Calculated properties

orthorhombic Sr₂PbNiO₅ (Cmc2₁)
functional: r²SCAN+U shifted to the HSE06 gap
refractive index n_a at 589 nm: 2.20
RI at 589 nm (along b): 2.41
c-axis refractive index at 589 nm: 2.11

Tl2PbHgO2 (P21/m)
functional: r²SCAN+rVV10 shifted to the HSE06 gap
index of refraction at 589 nm approximately perpendicular to the bc-plane: 3.39
RI at 589 nm (along b): 3.49
n at 589 nm along the indicatrix axis 5° from the crystallographic c axis: 3.74